Simulation summary

1. Ta2TiIn2S6 (C2/m, monoclinic): r²SCAN ρλ product along the least favorable axis 61.0 ×10⁻¹⁶ Ω m²
2. Mn2RhIr6 (C2/m): r²SCAN ρλ product along the least favorable axis 15.1 ×10⁻¹⁶ Ω m²
3. Zr5Ge3P (P63/mcm): r²SCAN ρλ product along the least favorable axis 30.3 ×10⁻¹⁶ Ω m²
4. Pd5Au2Al (I4/mmm): r²SCAN ρλ product along the least favorable axis 23.6 ×10⁻¹⁶ Ω m²
5. CuNi3Y2P4 (P-4m2, tetragonal): r²SCAN ρλ product along the least favorable axis 29.5 ×10⁻¹⁶ Ω m²
6. MgAmH4 (Cmc21, orthorhombic): r²SCAN ρλ product along the least favorable axis 322 ×10⁻¹⁶ Ω m², charge-current spin polarization Pj 100 %
7. Pd3RuLa2Ge4 (P-4m2, tetragonal): r²SCAN ρλ product along the least favorable axis 99.9 ×10⁻¹⁶ Ω m²
8. NbCrNi (Amm2): r²SCAN ρλ product along the least favorable axis 20.7 ×10⁻¹⁶ Ω m², charge-current spin polarization Pj 20 %